Calculated properties

[r²SCAN] LiCu₂BP₂O₈(OH)₂ (C2/c): rms vibrational amplitude of lithium along a single axis at T = 298 K = 0.157 Å, rms vibrational amplitude of copper along a single axis at T = 298 K = 0.085 Å, rms vibrational amplitude of hydrogen along a single axis at T = 298 K = 0.199 Å, rms vibrational amplitude of boron along a single axis at T = 298 K = 0.082 Å, rms vibrational amplitude of phosphorus along a single axis at T = 298 K = 0.070 Å, rms vibrational amplitude of oxygen along a single axis at T = 298 K = 0.093 Å
[r²SCAN+U] ZnNiAl4O8 (R3m): rms vibrational amplitude of zinc along a single axis at T = 298 K = 0.066 Å, rms vibrational amplitude of nickel along a single axis at T = 298 K = 0.069 Å, rms vibrational amplitude of aluminum along a single axis at T = 298 K = 0.061 Å, rms vibrational amplitude of oxygen along a single axis at T = 298 K = 0.065 Å
[r²SCAN] Ni₅Ir (P6̄2m): rms vibrational amplitude of nickel along a single axis at T = 298 K = 0.069 Å, rms vibrational amplitude of iridium along a single axis at T = 298 K = 0.058 Å
[r²SCAN] ScRuSi (P6̄2m): rms vibrational amplitude of scandium along a single axis at T = 298 K = 0.067 Å, rms vibrational amplitude of ruthenium along a single axis at T = 298 K = 0.056 Å, rms vibrational amplitude of silicon along a single axis at T = 298 K = 0.069 Å
[r²SCAN] LiScSe2 (R-3m): rms vibrational amplitude of lithium along a single axis at T = 298 K = 0.178 Å, rms vibrational amplitude of scandium along a single axis at T = 298 K = 0.094 Å, rms vibrational amplitude of selenium along a single axis at T = 298 K = 0.090 Å
[r²SCAN] beta-lanthanum pentaborate: rms vibrational amplitude of lanthanum along a single axis at T = 298 K = 0.071 Å, rms vibrational amplitude of boron along a single axis at T = 298 K = 0.073 Å, rms vibrational amplitude of oxygen along a single axis at T = 298 K = 0.083 Å
[r²SCAN+U] Na₂VOF₄ (C2/c): rms vibrational amplitude of sodium along a single axis at T = 298 K = 0.128 Å, rms vibrational amplitude of vanadium along a single axis at T = 298 K = 0.098 Å, rms vibrational amplitude of oxygen along a single axis at T = 298 K = 0.147 Å, rms vibrational amplitude of fluorine along a single axis at T = 298 K = 0.125 Å
[r²SCAN+rVV10] Mg₂CdZnSe₄ (I4̄2m): rms vibrational amplitude of magnesium along a single axis at T = 298 K = 0.123 Å, rms vibrational amplitude of cadmium along a single axis at T = 298 K = 0.132 Å, rms vibrational amplitude of zinc along a single axis at T = 298 K = 0.122 Å, rms vibrational amplitude of selenium along a single axis at T = 298 K = 0.112 Å
[r²SCAN+U] FeUO4 (Pca21): rms vibrational amplitude of iron along a single axis at T = 298 K = 0.079 Å, rms vibrational amplitude of uranium along a single axis at T = 298 K = 0.060 Å, rms vibrational amplitude of oxygen along a single axis at T = 298 K = 0.090 Å
[r²SCAN] Ba₂Cu₂O₃ (C2/m): rms vibrational amplitude of barium along a single axis at T = 298 K = 0.113 Å, rms vibrational amplitude of copper along a single axis at T = 298 K = 0.115 Å, rms vibrational amplitude of oxygen along a single axis at T = 298 K = 0.142 Å
[r²SCAN] Ca₄BiAsO (I4mm): rms vibrational amplitude of calcium along a single axis at T = 298 K = 0.105 Å, rms vibrational amplitude of bismuth along a single axis at T = 298 K = 0.090 Å, rms vibrational amplitude of arsenic along a single axis at T = 298 K = 0.094 Å, rms vibrational amplitude of oxygen along a single axis at T = 298 K = 0.090 Å
[r²SCAN] Rh3InSnSe2 (R-3m): rms vibrational amplitude of rhodium along a single axis at T = 298 K = 0.100 Å, rms vibrational amplitude of indium along a single axis at T = 298 K = 0.089 Å, rms vibrational amplitude of tin along a single axis at T = 298 K = 0.091 Å, rms vibrational amplitude of selenium along a single axis at T = 298 K = 0.085 Å